First-principles data

We ran DFT-PBEsol on CsKMoBr6 [F-43m] (remark: another spin order may be lower) and found that its magnetic moment per formula unit is 2.00 μB.
When CaCu5-type YNi5 is calculated with DFT (LDA), the total spin moment is 0.30 μB per formula unit.
We ran r²SCAN+rVV10 on Cs2C2 [Immm] and found that its total magnetic moment is 0.00 μB per formula unit.
We ran DFT-PBE on Fe2NbGe2 [Pbcm] (remark: another spin order may be lower) and found that its magnetic moment is 2.88 μB/formula unit.
We ran DFT-r2SCAN on Li2FeTeO6 [Pc] and found that its net magnetic moment is 0.00 μB per formula unit.
When Fe2CoPd [P4/mmm] is calculated with WC (remark: another spin order may be lower), the total spin moment per formula unit is 7.56 μB.
When Mg4Pt3H2 [I4/mmm] is calculated with DFT-r2SCAN, the total magnetization is 0.00 μB per formula unit.
We ran DFT-r2SCAN on Sm2O2Te [I4/mmm] (remark: other calculations of this phase find no net moment) and found that its magnetic moment per formula unit is 10.01 μB.
When LiNi3F12 [R3] is calculated with r²SCAN+U, the M_tot per f.u. is 3.00 μ_B.
When Fe6Ni5Rh [Cmmm] is calculated with DFT-r2SCAN, the total spin moment per formula unit is 21.50 μB.
When TaRuO4 [Cmmm] is calculated with DFT-PBEsol, the net moment per formula unit is 0.39 μB.
When Co6RuNi [Pmm2] is calculated with LDA (VWN) (remark: another spin order may be lower), the magnetic moment is 9.58 μB/formula unit.
When Ag2PdF5 [C2/c] is calculated with DFT-r2SCAN, the total magnetic moment per formula unit is 0.00 μB.
We ran DFT-r2SCAN on La3N2 [Immm] (remark: the magnetic order is undecided) and found that its total magnetization is 0.35 μB per formula unit.
We ran DFT-r2SCAN on GdYAl4 [F-43m] and found that its net magnetic moment is 7.9 μB per formula unit.
When Co4Al3Fe [Im-3m] is calculated with DFT-PBE, the total spin moment is 5.00 μB per formula unit.